formula & space group & functional & remark & result \\
\hline
AlGaZnTeSe3 & No. 1 & r²SCAN and r²SCAN+rVV10 & signs depend on the cell's orientation & electronic part of the linear electro-optic coefficient r63 -2.88 pm/V; electronic part of the linear electro-optic coefficient r41 -2.83 pm/V; electronic part of the linear electro-optic coefficient r52 -2.82 pm/V; electronic part of the linear electro-optic coefficient r11 -0.58 pm/V; electronic part of the linear electro-optic coefficient r23 -0.60 pm/V; electronic part of the linear electro-optic coefficient r53 -0.41 pm/V \\
Ba3Sc2Ge4O14 & C2 & DFT (r2SCAN) & signs depend on the cell's orientation & electronic part of the linear electro-optic coefficient r63 -0.42 pm/V; electronic part of the linear electro-optic coefficient r52 -0.40 pm/V; electronic part of the linear electro-optic coefficient r22 -0.57 pm/V; electronic part of the linear electro-optic coefficient r12 0.27 pm/V; electronic part of the linear electro-optic coefficient r43 0.11 pm/V; electronic part of the linear electro-optic coefficient r32 0.10 pm/V \\
Sn2SeS & Pmc21 & r²SCAN and r²SCAN+rVV10 & signs depend on the cell's orientation & electronic part of the linear electro-optic coefficient r33 -0.36 pm/V; electronic part of the linear electro-optic coefficient r23 0.05 pm/V; electronic part of the linear electro-optic coefficient r13 0.18 pm/V; electronic part of the linear electro-optic coefficient r51 0.19 pm/V; electronic part of the linear electro-optic coefficient r42 0.04 pm/V \\
RbB3O5 & No. 19 & DFT (r2SCAN) & signs depend on the cell's orientation & electronic part of the linear electro-optic coefficient r52 -0.06 pm/V; electronic part of the linear electro-optic coefficient r63 -0.06 pm/V; electronic part of the linear electro-optic coefficient r41 -0.06 pm/V \\
ordered Mg0.2Cd0.8S & No. 160 & r²SCAN and r²SCAN+rVV10 & signs depend on the cell's orientation & electronic part of the linear electro-optic coefficient r33 1.88 pm/V; electronic part of the linear electro-optic coefficient r22 -1.45 pm/V; electronic part of the linear electro-optic coefficient r13 -0.95 pm/V; electronic part of the linear electro-optic coefficient r51 -0.96 pm/V \\
BiAlPt2Zr2 & No. 122 & DFT (r2SCAN) & signs depend on the cell's orientation & electronic part of the linear electro-optic coefficient r41 -1.19 pm/V; electronic part of the linear electro-optic coefficient r63 -1.20 pm/V \\
Ag3VS4 & P-43m & r²SCAN and r²SCAN+rVV10 & signs depend on the cell's orientation & electronic part of the linear electro-optic coefficient r41 -0.30 pm/V \\
MgCd3Te4 & Amm2 & r²SCAN and r²SCAN+rVV10 & signs depend on the cell's orientation & electronic part of the linear electro-optic coefficient r51 -4.02 pm/V; electronic part of the linear electro-optic coefficient r13 -3.99 pm/V; electronic part of the linear electro-optic coefficient r42 3.84 pm/V; electronic part of the linear electro-optic coefficient r23 3.84 pm/V; electronic part of the linear electro-optic coefficient r33 0.10 pm/V \\